Computed values

Calculations on HfGaGe (Cmcm, no. 63) with DFT-r2SCAN yield a unit-cell volume (Z = 4) of 211.4 Å³ and a volume per atom of 17.62 Å³.

Calculations on Co3MnF12 (P-1, no. 2) with r2SCAN+U yield a unit-cell volume of 191.2 Å³, a number of formula units Z of 1 and a volume per atom of 11.95 Å³.

With DFT-r2SCAN, we obtain for MoRu3 (P63/mmc, no. 194) a unit-cell volume (Z = 2) of 111.8 Å³.

With DFT-PBE, we obtain for MgTeO3 (P63mc) a unit-cell volume of 153.7 Å³ and a number of formula units Z of 2.

Calculations on Be2Sn2AsP3 (C2, no. 5) with DFT-r2SCAN yield a unit-cell volume of 327.4 Å³, a number of formula units Z of 2 and a volume per atom of 20.46 Å³.

Calculations on half-Heusler HfCoBi with WC yield a unit-cell volume (Z = 4) of 230.7 Å³.

With DFT-r2SCAN, we obtain for Ti3N2O3 (Cmcm, no. 63) a unit-cell volume of 365.5 Å³ and a number of formula units Z of 4.

With HISS, we obtain for TaNbNi2Si2 (Pmn21) a unit-cell volume (12 atoms) of 157.3 Å³.

With PBEsol+U, we obtain for ReMo3O12 (Im-3m) a unit-cell volume of 431.1 Å³ and a number of atoms in the cell of 32.

With vdW-DF-cx, we obtain for WNbS4 (P-3m1, no. 164) a unit-cell volume (12 atoms) of 218.6 Å³ and a volume per atom of 18.21 Å³.

Calculations on LaPtAs (Cmcm, no. 63) with DFT-HSE06 yield a unit-cell volume (12 atoms) of 268.1 Å³ and a volume per atom of 22.34 Å³.

Calculations on Hf3ZrN (Pm-3m, no. 221) with DFT-PBEsol yield a unit-cell volume (5 atoms) of 88.93 Å³ and a volume per atom of 17.79 Å³.